Calculations on tetragonal C3Ge2Pb5 in I-4m2 with HSE06 yield a unit-cell volume (20 atoms) of 465.2 Å³ and a volume per atom of 23.26 Å³.